In3AsP2 (Cc, no. 9) / r2SCAN with spin–orbit coupling (remark: The undoped crystal's own electrons and holes change the coefficient by 10 μV/K or more up to 10¹⁸ per cm³ at 900 K, and the second set's often at heavier doping and lower temperature too. Those values hang on the gap, and on giving electrons and holes the same relaxation time. r2SCAN usually makes a gap too narrow. HSE06 gives these bands a gap of 1.02 eV) / largest principal value of the undoped σ/τ tensor at 600 K 0.0035 ×10¹⁸ per Ω m s / largest principal value of the undoped σ/τ tensor at 900 K 0.066 ×10¹⁸ per Ω m s / σ/τ (no doping, second principal direction, T = 600 K) 0.0035 ×10¹⁸ per Ω m s / σ/τ (no doping, second principal direction, T = 900 K) 0.066 ×10¹⁸ per Ω m s / σ_3/τ (undoped, 600 K) 0.0035 ×10¹⁸ per Ω m s / σ_3/τ (undoped, 900 K) 0.065 ×10¹⁸ per Ω m s
GaAgTeS (Cc, no. 9) / r2SCAN with spin–orbit coupling (remark: The undoped crystal's own electrons and holes change the coefficient by 10 μV/K or more up to 10¹⁸ per cm³ at 900 K, and the second set's often at heavier doping and lower temperature too. Those values hang on the gap, and on giving electrons and holes the same relaxation time. r2SCAN usually makes a gap too narrow. HSE06 gives these bands a gap of 1.58 eV) / largest principal value of the undoped σ/τ tensor at 600 K 0.00011 ×10¹⁸ per Ω m s / largest principal value of the undoped σ/τ tensor at 900 K 0.0069 ×10¹⁸ per Ω m s / σ/τ (no doping, second principal direction, T = 600 K) 8.5e-05 ×10¹⁸ per Ω m s / σ/τ (no doping, second principal direction, T = 900 K) 0.0061 ×10¹⁸ per Ω m s / σ_3/τ (undoped, 600 K) 8e-05 ×10¹⁸ per Ω m s / σ_3/τ (undoped, 900 K) 0.0056 ×10¹⁸ per Ω m s
La2GeI2 (R-3m, no. 166) / HSE06 with spin–orbit coupling / intrinsic σ/τ at 300 K 4e-05 ×10¹⁸ per Ω m s / intrinsic σ/τ at 600 K 0.045 ×10¹⁸ per Ω m s / intrinsic σ/τ at 900 K 0.60 ×10¹⁸ per Ω m s
Ga2Ag2TeS3 (C2, no. 5) / r2SCAN with spin–orbit coupling / largest principal value of the undoped σ/τ tensor at 900 K 0.0028 ×10¹⁸ per Ω m s / σ/τ (no doping, second principal direction, T = 900 K) 0.0025 ×10¹⁸ per Ω m s / σ_3/τ (undoped, 900 K) 0.0024 ×10¹⁸ per Ω m s
kesterite-type ZnCu2GeTe4 / r2SCAN with spin–orbit coupling (remark: The undoped crystal's own electrons and holes change the coefficient by 10 μV/K or more up to 10²⁰ per cm³ at 300 K, up to 10²⁰ at 600 K and up to 10²⁰ at 900 K, and the second set's often at heavier doping and lower temperature too. Those values, of which some even have their sign reversed, hang on the overlap, and on giving electrons and holes the same relaxation time. r2SCAN can close a real gap. HSE06 gives these bands a gap of 0.37 eV) / conductivity-to-relaxation-time ratio (undoped, a direction, 300 K) 3.7 ×10¹⁸ per Ω m s / conductivity-to-relaxation-time ratio (undoped, a direction, 600 K) 6.2 ×10¹⁸ per Ω m s / conductivity-to-relaxation-time ratio (undoped, a direction, 900 K) 9.6 ×10¹⁸ per Ω m s / intrinsic c-axis conductivity normalised by the relaxation time τ at 300 K 3.5 ×10¹⁸ per Ω m s / intrinsic c-axis conductivity normalised by the relaxation time τ at 600 K 5.6 ×10¹⁸ per Ω m s / intrinsic c-axis conductivity normalised by the relaxation time τ at 900 K 8.1 ×10¹⁸ per Ω m s
Al2HgSe4 (Fd-3m, no. 227) / HSE06 with spin–orbit coupling / intrinsic σ/τ at 900 K 0.0034 ×10¹⁸ per Ω m s
In3ZnAsSe4 (P1, no. 1) / r2SCAN with spin–orbit coupling / largest principal value of the undoped σ/τ tensor at 600 K 4e-05 ×10¹⁸ per Ω m s / largest principal value of the undoped σ/τ tensor at 900 K 0.0036 ×10¹⁸ per Ω m s / σ/τ (no doping, second principal direction, T = 600 K) 3.5e-05 ×10¹⁸ per Ω m s / σ/τ (no doping, second principal direction, T = 900 K) 0.0032 ×10¹⁸ per Ω m s / σ_3/τ (undoped, 600 K) 3.4e-05 ×10¹⁸ per Ω m s / σ_3/τ (undoped, 900 K) 0.0031 ×10¹⁸ per Ω m s
Ge (P4_32_12, no. 96) / HSE06 with spin–orbit coupling / intrinsic σ/τ at 600 K 0.0015 ×10¹⁸ per Ω m s / intrinsic σ/τ at 900 K 0.057 ×10¹⁸ per Ω m s